At the r2SCAN+rVV10 level, the (0001) face of Al$_{2}$CoTe$_{4}$ (P$\bar{3}$m1) shows a surface energy per unit area of 0.12 J m⁻².